Calculated properties

crystal & symmetry & theory & result \\
\hline
rhombohedral LaMg8Sb6 & R-3, no. 148 & r²SCAN & unit cell volume (hexagonal axes, Z = 3) 1240 Å³; volume per atom 27.56 Å³ \\
tetragonal WZrTe8 & P422, no. 89 & PET-MAD-S 1.6 (machine-learned potential) & volume of the conventional unit cell (10 atoms) 307.8 Å³ \\